| formula | symmetry | functional | result |
|---|---|---|---|
| tetragonal VW2TiSi8 | P4/mmm | DFT (LDA) | unit cell volume (12 atoms) 157.2 Å³ |
| tetragonal Ir2MgAl | P4/mmm | hybrid DFT (HSE06) | cell volume 55.58 Å³; number of formula units Z 1; volume per atom 13.90 Å³ |
| hexagonal NaBeAs | P6_3/mmc | DFT (r2SCAN) | unit cell volume (Z = 2) 112.0 Å³ |
| tetragonal Ba3InN | P4/mbm | DFT (r2SCAN) | unit cell volume (Z = 2) 350.8 Å³; volume per atom 35.08 Å³ |